DFT results

At the r2SCAN+U level, aeschynite-type YCrWO₆ shows a centroid of the Y-projected phonon DOS of 186 cm-1, a centroid of the Cr-projected phonon DOS of 318 cm-1, a centroid of the W-projected phonon DOS of 200 cm-1 and a centroid of the O-projected phonon DOS of 471 cm-1.
At the DFT (r2SCAN) level, NiB [Pnma] shows a centroid of the Ni-projected phonon DOS of 208 cm-1 and a centroid of the B-projected phonon DOS of 555 cm-1.
At the DFT (r2SCAN) level, phe-BeP₂N₄ shows a centroid of the Be-projected phonon DOS of 630 cm-1, a centroid of the P-projected phonon DOS of 592 cm-1 and a centroid of the N-projected phonon DOS of 698 cm-1.
According to DFT (r2SCAN), monoclinic Eu₂O₃ has a centroid of the Eu-projected phonon DOS of 135 cm-1 and a centroid of the O-projected phonon DOS of 342 cm-1.